Calculated properties

cubic ZnTe(110)/tetragonal Ca2ZnN2(001) heterojunction by r2SCAN+rVV10 with HSE06 band edges -> valence offset (film less substrate) -0.420 eV, conduction offset (film less substrate) 0.0157 eV
bixbyite Dy2O3(110)/orthorhombic GeAsSe(001) heterojunction by r2SCAN+rVV10 with HSE06 band edges (remark: 4f levels left out) -> valence offset (film less substrate) -0.210 eV, conduction offset (film less substrate) 3.00 eV
P-4m2 InGaAs2(100) [zincblende (110)] on F-43m GaSb(110) by r2SCAN+rVV10 (remark: not checked against measurements) -> valence offset (film less substrate) -0.55 eV, conduction offset (film less substrate) -0.61 eV
rhombohedral RbLuS2(10-14)/orthorhombic Si2N2O(110) heterojunction by r2SCAN+rVV10 with HSE06 band edges -> valence offset (film less substrate) 1.07 eV, conduction offset (film less substrate) -2.35 eV
rhombohedral B(01-12)/tetragonal CuInSe2(101) heterojunction by r2SCAN+rVV10 with HSE06 band edges -> valence offset (film less substrate) 0.675 eV, conduction offset (film less substrate) 1.99 eV
hexagonal CuScO2(11-20)/cubic MgAl2O4(100) heterojunction by r2SCAN+rVV10 with HSE06 band edges -> valence offset (film less substrate) 1.90 eV, conduction offset (film less substrate) -1.72 eV
Pnma CsPbBr3(010) on Fd-3m Co3O4(100) by r2SCAN+rVV10 with HSE06 band edges -> valence offset (film less substrate) 2.20 eV
pyrochlore-type La2Zr2O7(110)/cubic CdTe(110) heterojunction by r2SCAN+rVV10 with HSE06 band edges -> valence offset (film less substrate) -2.22 eV, conduction offset (film less substrate) 2.03 eV
cubic SrF2(111)/trigonal La2O2Se(0001) heterojunction, fit 2 by r2SCAN+rVV10 with HSE06 band edges -> valence offset (film less substrate) -4.90 eV, conduction offset (film less substrate) 0.912 eV
cubic InP(110)/cubic PbSe(110) heterojunction by r2SCAN+rVV10 with HSE06 band edges -> valence offset (film less substrate) -0.374 eV
B1 KF(100)/tetragonal K2HgO2(001) heterojunction by r2SCAN+rVV10 with HSE06 band edges -> valence offset (film less substrate) -2.98 eV, conduction offset (film less substrate) 2.13 eV
low-BaSi2O5(100)/cubic Si(100) heterojunction, fit 2 by r2SCAN+rVV10 with HSE06 band edges -> valence offset (film less substrate) -4.54 eV, conduction offset (film less substrate) 1.02 eV